Calculated properties

CrGaZn2 in P4/mmm
functional: r2SCAN meta-GGA
nearest-neighbour Cr–Ga distance: 2.71 Å
shortest Zn–Zn bond length: 2.71 Å

BCrF6In in P1
functional: r²SCAN+U shifted to the HSE06 gap
zero-frequency electronic refractive index: 1.56
electronic dielectric constant: 2.44
n(589 nm): 1.59
long-wavelength birefringence: 0.120
birefringence at a wavelength of 589 nm: 0.146
Abbe no.: 23